InRh3Mg2 [P4/mmm, tetragonal] / r²SCAN / energy above hull: 29 meV/atom / cohesive energy: 4.22 eV/atom / states at Fermi level: 0.39 per eV per atom / unenhanced Sommerfeld coefficient: 5.46 mJ/(mol K²) / density: 8.52 g/cm³
Zn2MgLa2 [P4/mbm, tetragonal] / r²SCAN / energy above hull: 43 meV/atom / cohesive energy: 2.76 eV/atom / states at Fermi level: 0.88 per eV per atom / unenhanced Sommerfeld coefficient: 10.35 mJ/(mol K²) / density: 5.32 g/cm³
BiIn2La [P4/mmm, tetragonal] / r2SCAN+rVV10 / energy above hull: 19 meV/atom / cohesive energy: 3.65 eV/atom / states at Fermi level: 0.48 per eV per atom / unenhanced Sommerfeld coefficient: 4.52 mJ/(mol K²) / density: 8.52 g/cm³ / formation energy with spin-orbit coupling: -0.629 eV/atom
La6Sb2As3Te [C2/m, monoclinic] / r2SCAN+rVV10 / energy above hull: 7 meV/atom / cohesive energy: 5.31 eV/atom / states at Fermi level: 0.22 per eV per atom / unenhanced Sommerfeld coefficient: 6.4 mJ/(mol K²) / density: 6.22 g/cm³ / formation energy with spin-orbit coupling: -1.761 eV/atom
Hf4Co3Cu [Pmm2] / r²SCAN / energy above hull: 97 meV/atom / cohesive energy: 5.70 eV/atom / states at Fermi level: 0.68 per eV per atom / unenhanced Sommerfeld coefficient: 12.88 mJ/(mol K²) / density: 12.35 g/cm³ / formation energy with spin-orbit coupling: -0.267 eV/atom
Rh4NiCa2As3 [P-4m2, tetragonal] / r²SCAN / energy above hull: 43 meV/atom / cohesive energy: 4.68 eV/atom / states at Fermi level: 0.51 per eV per atom / unenhanced Sommerfeld coefficient: 12.0 mJ/(mol K²) / density: 7.46 g/cm³
ZrSc3 [P6_3/mmc, hexagonal] / r²SCAN / energy above hull: 36 meV/atom / cohesive energy: 4.41 eV/atom / states at Fermi level: 1.17 per eV per atom / unenhanced Sommerfeld coefficient: 11.04 mJ/(mol K²) / density: 3.86 g/cm³
Zn2PtIr [P4/mmm, tetragonal] / r²SCAN / energy above hull: 21 meV/atom / cohesive energy: 4.35 eV/atom / states at Fermi level: 0.28 per eV per atom / unenhanced Sommerfeld coefficient: 2.64 mJ/(mol K²) / density: 15.61 g/cm³ / formation energy with spin-orbit coupling: -0.387 eV/atom
EuHAsO4 [P2/c] / r²SCAN / energy above hull: 96 meV/atom / cohesive energy: 4.64 eV/atom / states at Fermi level: 0.13 per eV per atom / unenhanced Sommerfeld coefficient: 2.17 mJ/(mol K²) / density: 5.61 g/cm³
Al3Nb4Ti2C3 [C2/c, monoclinic] / r²SCAN / energy above hull: 6 meV/atom / cohesive energy: 6.41 eV/atom / states at Fermi level: 0.34 per eV per atom / unenhanced Sommerfeld coefficient: 9.6 mJ/(mol K²) / density: 5.66 g/cm³
TiTaV2Ge2 [P4mm] / r²SCAN / energy above hull: 9 meV/atom / cohesive energy: 5.50 eV/atom / states at Fermi level: 0.43 per eV per atom / unenhanced Sommerfeld coefficient: 6.12 mJ/(mol K²) / density: 8.75 g/cm³ / formation energy with spin-orbit coupling: -0.545 eV/atom
Zn6AgTi [Amm2, orthorhombic] / r²SCAN / energy above hull: 45 meV/atom / cohesive energy: 2.14 eV/atom / states at Fermi level: 0.36 per eV per atom / unenhanced Sommerfeld coefficient: 6.80 mJ/(mol K²) / density: 7.65 g/cm³